crystal & symmetry & functional & result \\
\hline
Ag$_3$Bi$_3$AuSb & Pmm2 & DFT (PBEsol) & unit-cell volume 194.6 Å³; number of formula units Z 1 \\
C26H8F4N4S2 & P21/c & r2SCAN+D3(BJ) & unit-cell volume (88 atoms) 1009 Å³ \\
IrPS$_3$Se & C2/m & MACE-MPA-0+D3(BJ) (machine-learned potential) & unit-cell volume 494.4 Å³; number of atoms in the cell 24; volume per atom 20.60 Å³ \\
MgZrN$_2$ & R-3m & DFT (PBE) & unit-cell volume (hexagonal axes) 139.1 Å³; number of atoms in the cell 12; volume per atom 11.59 Å³ \\
Ge$_{13}$C & I-4m2 & DFT (PBEsol) & unit-cell volume (28 atoms) 590.2 Å³ \\
Bi$_2$InGaO$_6$ & P-6m2 & DFT (PBE) & unit-cell volume 148.8 Å³; number of formula units Z 1 \\
BaO & I-43d & r2SCAN meta-GGA & unit-cell volume 594.2 Å³; number of atoms in the cell 24 \\
T′-Nd$_2$CuO$_4$ & - & r2SCAN meta-GGA & unit-cell volume (14 atoms) 191.4 Å³; volume per atom 13.67 Å³ \\
SrCa$_2$F$_6$ & P-31m & HISS & unit-cell volume 152.7 Å³; number of atoms in the cell 9; volume per atom 16.96 Å³ \\
Re2O3Cl7 & P21/c & r2SCAN+rVV10 & unit-cell volume (48 atoms) 1061 Å³ \\
ScTiCo$_2$H$_6$ & Amm2 & r2SCAN meta-GGA & unit-cell volume 147.4 Å³; number of formula units Z 2 \\
Sr$_2$Mn$_2$N$_3$ & C2/c & DFT (PBE) & unit-cell volume (28 atoms) 494.5 Å³ \\